r²SCAN predicts that the Hf(SeO3)2 (011) surface (space group P21/c) (O-terminated, with Se and O beneath) has an energy of filled surface states above the top of the valence band of 1.26 eV, an energy separation of unfilled surface states below the conduction-band bottom of 0.12 eV and a mean of the two principal surface stresses (tension positive) of 0.5 N/m.
HSE gives Ti2Ge (space group I4/mcm) (fixed Hf2Ge cell) a calculated energy band gap of 0.00 eV.
GGA-PBEsol predicts that BaCeMn2O6 (space group P4/mmm) has a net spin moment of 0.78 Bohr magnetons per atom.
r²SCAN+rVV10 gives RbEuPSe4 (space group P21/m) a net spin moment of 0.00 Bohr magnetons per atom.
r²SCAN+rVV10 gives a-Ga17Ge6Sb27Te50 (remark: a learned potential made the glass; its conductivities tend to be high) a minimum thermal conductivity κ_min at 300 K from the Cahill model of 0.28 W/m·K, a Cahill-Pohl minimum thermal conductivity at high temperature of 0.28 W/m·K, a P-wave velocity VP of 2.48 km/s and a transverse sound velocity of 1.36 km/s.
r²SCAN+rVV10 gives Ag2HgSnSe4 (space group Pmn21) a calculated band gap with SOC of 0.00 eV.
MS-PBEl predicts that ordered Ba0.5Sr0.5Si2 (space group F-43m) has a volume per atom of 24.8 Å³ per atom.
r²SCAN gives Na2AgPbF6 (space group R3) a total DOS at the Fermi energy calculated with SOC of 0.28 per eV per atom.
HSE predicts that In5P3Te3 (space group Pmm2) (remark: k-mesh untested) has a κph(300 K) along a from HSE06 Boltzmann transport calculations of 6.92 W/m·K, a bb component of the lattice thermal conductivity tensor at 300 K (BTE with HSE06 force constants) of 2.23 W/m·K, a c-axis lattice thermal conductivity at 300 K from the Boltzmann transport equation with HSE06 of 3.11 W/m·K, an isotopically pure mean κL at 300 K (HSE06, BTE) of 4.15 W/m·K and a κph at 300 K along the most thermally conductive direction, from the BTE at the HSE06 level of 6.92 W/m·K.
r²SCAN predicts that Ti5CuGa3 (space group P63/mcm) has a hyperbolic window width ΔE of 0.00 eV, a CIELAB chroma C*ab of 3, a lightness L* of 73.4, a color coordinate a* of 3, a b* component in CIE L*a*b* color space of 1 and a minimum ħω_p over polarizations of 1.51 eV.
r²SCAN gives alpha-quartz SiO2 (space group P3221) (under 12 GPa pressure) a wavenumber of the lowest-lying optical phonon at the Brillouin zone centre (negative if imaginary) of 160.8 cm^-1, a κl,avg (300 K) of 16.41 W/m·K, a lattice thermal conductivity κ⊥ (normal to c) at 300 K of 11.13 W/m·K, a c-axis lattice thermal conductivity at 300 K of 26.98 W/m·K and an average κL at 300 K (isotopically pure) of 16.48 W/m·K. When SiO2 (low-quartz, P3121) at ambient pressure is measured, the thermal conductivity is 7.6 W/(m K) (298 K, average over crystal directions). When SiO2 (quartz, P3121) at ambient pressure is measured, the thermal conductivity is 7.243 W/(m K) (single crystal, in the basal plane, 273 K). When SiO2 (α-quartz, P3121) at ambient pressure is measured, the thermal conductivity is 8.8 W/(m K) (single crystal, along c, 350 K).
r²SCAN gives Sr2Si2O5(OH)2·H2O (space group Fdd2) an E above hull of 0.0 meV per atom, an E_coh of 5.25 eV atom⁻¹ and a ρ of 3.30 g/cm^3.
WC gives CsIrTe2 (space group P63/mmc) a calculated minimum direct energy gap of 0.911 eV.
dielectric-dependent PBE0 gives amorphous Ca0.7Si0.3O1.3 on GaN (remark: a learned potential made the glass) a calculated Eg,ins of 6.336 eV.
r²SCAN predicts that the BaLaPd4Sn2 (0001) surface (space group P-6m2) (terminated by a half layer of Ba, with Pd beneath) has a work function φ of 1.53 eV.
r²SCAN+D3(BJ) gives TaZr2S6 (space group P-3m1) a wavenumber of the lowest-lying optical phonon at the Brillouin zone centre (negative if imaginary) of 23.96 cm^-1.
r²SCAN gives ScNbFe2 (space group Fm-3m) a plasma energy of 3.35 eV, an rms Fermi velocity ⟨v_F²⟩^(1/2) of 3.29 ×10⁵ m/s and a ρλ of 16.1 ×10⁻¹⁶ Ω m².
r²SCAN+rVV10 predicts that C22H16CuN10O6 (space group P-1) has an E above hull of 400 meV per atom, an E_coh of 5.04 eV atom⁻¹ and a ρ of 1.82 g/cm^3.
r²SCAN gives Cu3Nb2O8 (space group P-1) an electron band mass of 7.40 mₑ.
r²SCAN+rVV10 gives C9H17NO3 (space group P-1) an n-type DOS effective mass of 6.4 mₑ, an effective density of states at the conduction band edge at 300 K of 4.1e+20 per cm³, a splitting between the lowest and second-lowest conduction bands of 0.13 eV, a mh* of 15 mₑ, a hole density-of-states effective mass of 11 mₑ and an effective density of states in the valence band at 300 K of 9e+20 per cm³.
r²SCAN+U predicts that NaMgTiCl6 (space group C2/c) has a net magnetization of 0.054 T.
r²SCAN+U gives Rb4Mg3MnF12 (space group Im-3m) an E above hull of 2 meV per atom and a ρ of 4.19 g/cm^3.
r²SCAN with HSE06 band edges gives a N_Al center in Al2(CN2)3 (space group R-3c) a trap level Et − Ev (0/-1) of 2.02 eV and a trap depth Ec − Et (0/-1) of 2.15 eV.
r²SCAN gives Hf2Ti3Si4 (space group P21/c) a density of states at the Fermi energy of 0.53 per eV per atom.